Computed values

r²SCAN run on AuAgTe (F4̄3m, cubic) finished: αs (opaque sample) = 59 %, luminous transmittance T_lum for a 10 nm thin film = 40 %, average imaginary part of the interband relative permittivity (800–2500 nm) = 20
r²SCAN run on Co3Ni (Cmmm) finished: spectral width of the indefinite-permittivity range = 0.00 eV, average imaginary part of the interband relative permittivity (800–2500 nm) = 37
r²SCAN run on Au₅Y₃ (P6̄2m, hexagonal) finished: λ at the reflectance dip = 540 nm, reflectivity at the bottom of the spectral dip = 44 %
HSE06 run on BaCu2GeSe4 (P3121), K on Ba's site finished: (0/-) thermodynamic transition level above the valence band edge = 0.06 eV, (0/-) thermodynamic transition level below the conduction band edge = 1.61 eV
r²SCAN+rVV10 run on amorphous AsSbTeSe (atomic ratio As:Sb:Te:Se = 12:19:38:31) (remark: a learned potential made the glass; this method failed its lab check; its conductivities tend to be low) finished: thermal conductivity (Allen-Feldman, 100 K) = 0.135 W/(m·K), thermal conductivity (Allen-Feldman, 150 K) = 0.141 W/(m·K), thermal conductivity (Allen-Feldman, 200 K) = 0.143 W/(m·K), thermal conductivity (Allen-Feldman, 250 K) = 0.144 W/(m·K), thermal conductivity (Allen-Feldman, 400 K) = 0.145 W/(m·K), thermal conductivity (Allen-Feldman, 500 K) = 0.145 W/(m·K)
r²SCAN run on Al₂GeO₅ (Cmcm, orthorhombic) finished: me* along a = 0.43 m_e, electron effective mass along c = 0.45 m_e, electron effective mass along b = 0.55 m_e
r²SCAN+U shifted to the HSE06 gap run on VOF2 (P1) finished: computed optical absorption onset relative to Eg = 0.07 eV, direct absorption edge (α = 10 μm⁻¹) = 2.67 eV, optical absorption coefficient for vertical transitions at a wavelength of 589 nm = 0.00 per μm, η_max of an ideal 0.5 μm thick solar cell (direct transitions only) = 12.6 %
r²SCAN run on In₄Pd₅Ti (P4/mmm, tetragonal) finished: unscreened intraband plasma energy = 4.85 eV, lowest bare plasma energy over all polarisations = 2.58 eV, energy of the lowest plasmon mode = 11.82 eV, localized surface plasmon resonance quality factor −ε1/ε2 at 633 nm = 0.34, αs (opaque sample) = 36 %, luminous transmittance T_lum for a 10 nm thin film = 34 %
r²SCAN run on Ti₄C₂SbSe (P6̄m2, hexagonal) finished: plasma frequency = 3.85 eV, root-mean-square Fermi velocity = 4.27 ×10⁵ m/s, ρλ = 15.6 ×10⁻¹⁶ Ω m², lowest Drude plasma frequency = 2.73 eV, maximum plasma frequency = 4.30 eV, ρ0λ along the best axis = 12.3 ×10⁻¹⁶ Ω m²
r²SCAN with HSE06 band edges run on ABW-type AlRbSiO₄, rubidium vacancy, in the growth regime where the defect forms most readily (remark: further charges may be stable) finished: defect formation energy of the 0 charge state for EF at the valence band edge = 1.97 eV, defect formation energy of the -1 charge state for EF at the valence band edge = 3.49 eV
HSE06 run on SrCa2N2 (P-3m1) finished: computed bandgap energy = 2.61 eV
SevenNet-0 (machine-learned potential) run on BiAu₂CuSe₄ (I4̄2m, tetragonal) finished: E_f = -0.15 eV per atom
r²SCAN+rVV10 with HSE06 band edges run on TmMg(100) (Pm3̄m) deposited on Nd₂O₂Te(102) (I4/mmm) (remark: this method failed a lab check: a barrier's change between two metals on one substrate; 4f levels left out) finished: n-type Schottky barrier = 0.14 eV, p-type Schottky barrier = 2.03 eV
r²SCAN run on Ni₈Sc₃Y (P3m1, trigonal) finished: Y 4d PDOS per atom integrated over occupied states = 2.5, centroid of the occupied Y 4d PDOS (EF = 0) = -2.62 eV, Sc 3d PDOS per atom integrated over occupied states = 1.9, centroid of the occupied Sc 3d PDOS (EF = 0) = -2.26 eV, Ni 3d PDOS per atom integrated over occupied states = 8.9, centroid of the occupied Ni 3d PDOS (EF = 0) = -2.00 eV
r²SCAN run on Ti₅N₄ (R3̄m, rhombohedral) finished: E_f = -1.78 eV per atom
r²SCAN run on Ti2CuZn8 (C2/m) finished: PDOS(EF) of titanium 3d orbitals per eV per atom of Ti = 1.00, PDOS(EF) of copper 3d orbitals per eV per atom of Cu = 0.053, PDOS(EF) of zinc 3d orbitals per eV per atom of Zn = 0.008
r²SCAN run on ZnLaSbO (P4/nmm, tetragonal) finished: density = 6.62 g cm⁻³, energy above the convex hull of competing phases = -70 meV per atom, cohesive energy = 4.64 eV per atom
r²SCAN run on MgCd₂S₃ (P6₃mc, hexagonal) finished: lowest q = 0 optical phonon frequency ν_opt (minus sign if imaginary) = 28.01 cm^-1, directionally averaged lattice thermal conductivity κL at 300 K = 10.43 W/(m·K), κ_lat ⊥ c at 300 K = 11.93 W/(m·K), κph ∥ c at 300 K = 7.431 W/(m·K), orientation-averaged phonon thermal conductivity at 300 K for isotopically pure material = 10.82 W/(m·K)
r²SCAN run on Au₂RhCa₄ (R3̄m, rhombohedral) finished: Re εr at 633 nm wavelength = -8.4, Im(ε) at 633 nm = 17
r²SCAN shifted to the HSE06 gap run on cubic Sc₂O₃ (Ia3̄, cubic) finished: direct absorption edge (α = 10 μm⁻¹) = 6.46 eV, optical absorption coefficient for vertical transitions at a wavelength of 589 nm = 0.00 per μm, η_max of an ideal 0.5 μm thick solar cell (direct transitions only) = 0.0 %
r²SCAN+rVV10 run on MnCo₂Te₆ (C2/m, monoclinic) finished: Co-site Vzz = 1.11 ×10²¹ V/m², quadrupole asymmetry parameter for cobalt = 0.62, unsigned quadrupole coupling constant (QCC) of Co = 11.3 MHz, highest-frequency Co NQR line = 2.32 MHz, Mn-site Vzz = 1.06 ×10²¹ V/m², quadrupole asymmetry parameter for manganese = 0.75
r²SCAN+U run on NpAgK₂Cl₈ (P2/m, monoclinic) finished: unsigned on-site spin magnetic moment (Ag, w/ SOC) = 0.38 μB, unsigned on-site spin magnetic moment (Np, w/ SOC) = 2.70 μB, total spin magnetic moment with spin-orbit coupling = 1.88 μB per formula unit
Meep, on r²SCAN run on rock-salt BiSc, gap: HSE06 finished: mask ΔBF between two pitches = 10.0 nm, contrast of the reticle's dense line/space pattern = 93.5 %
r²SCAN with HSE06 band edges run on alpha-GaAgO₂, chlorine substitutional on oxygen, assuming phase equilibrium with the bulk decomposition products (remark: further charges may be stable) finished: defect formation energy of the +1 charge state for EF at the valence band edge = 1.68 eV, defect formation energy of the 0 charge state for EF at the valence band edge = 3.66 eV